Calculated properties

Crystal	Space group	Method	Result
AlSc2LuN4	No. 160	PBEsol	unit cell volume (hexagonal axes) 261.9 Å³; number of atoms in the cell 24
In2CdTi2Zr	No. 139	BEEF-vdW	unit cell volume 487.3 Å³; number of formula units Z 4; volume per atom 20.30 Å³
BaAu2Si	R3m	MACE-MPA-0 (machine-learned potential)	unit cell volume (hexagonal axes, 12 atoms) 310.2 Å³
HfPdNiGa	F-43m	r2SCAN	unit cell volume (16 atoms) 239.5 Å³; volume per atom 14.97 Å³
In4PSb3	No. 160	LDA	unit cell volume (hexagonal axes, 24 atoms) 754.7 Å³
Rh3Nb2Mg	No. 123	HSE06	unit cell volume 91.44 Å³; number of formula units Z 1; volume per atom 15.24 Å³
BaTiGa4	P6/mmm	PBEsol	unit cell volume (Z = 1) 126.5 Å³; volume per atom 21.08 Å³
AlNb2Hf	No. 123	MS0	unit cell volume (4 atoms) 72.00 Å³; volume per atom 18.00 Å³
hexagonal cesium magnesium chloride	No. 194	LDA	unit cell volume 248.9 Å³; number of formula units Z 2
Zn4TlAs3	R-3m	r2SCAN+rVV10	unit cell volume (hexagonal axes, Z = 3) 512.2 Å³
Cd5HgSe6	P-3m1	PBEsol	unit cell volume (Z = 1) 268.3 Å³; volume per atom 22.36 Å³
Zr2HfSe4S2	No. 164	r2SCAN+rVV10	unit cell volume 220.9 Å³; number of atoms in the cell 9
NiTa2O6	P42/mnm	r2SCAN+U	unit cell volume (Z = 2) 203.9 Å³; volume per atom 11.33 Å³
VHfO4	No. 115	PET-OMat-S (machine-learned potential)	unit cell volume 62.94 Å³; number of atoms in the cell 6
InBiS2	No. 63	r2SCAN+rVV10	unit cell volume (Z = 4) 394.4 Å³
NiCN2	P-6m2	PBEsol	unit cell volume 74.21 Å³; number of formula units Z 2; volume per atom 9.276 Å³
BaCa2Sb2	P-3m1	PBEsol	unit cell volume (Z = 1) 188.4 Å³; volume per atom 37.67 Å³
LiCu2VSe2S2	P2	HSE06	unit cell volume (Z = 1) 186.5 Å³
AuTi3	No. 139	OFR2	unit cell volume (Z = 2) 131.3 Å³
NbVC2	No. 166	r2SCAN	unit cell volume (hexagonal axes, 12 atoms) 121.5 Å³; volume per atom 10.12 Å³
Li4CaZnFe4O10	Cm	r2SCAN	unit cell volume 464.8 Å³; number of atoms in the cell 40
CoSc6O12	No. 148	HSE06	unit cell volume (hexagonal axes) 624.5 Å³; number of atoms in the cell 57; volume per atom 10.96 Å³
AuAg3O2	No. 166	r2SCAN	unit cell volume (hexagonal axes) 319.7 Å³; number of formula units Z 3; volume per atom 17.76 Å³
TiCrF7	No. 74	r2SCAN+U	unit cell volume 508.0 Å³; number of atoms in the cell 36; volume per atom 14.11 Å³